Computed values

Crystal & Symmetry & System & Method & Maximum first-shell bond length around zirconium [angstrom] & Strain averaged over the two transverse directions [%] \\
\hline
ZrSe$_5$ & Cmcm & -0.8% strain applied along the [001] axis & r2SCAN+D3(BJ) & 2.757 & 0.136 \\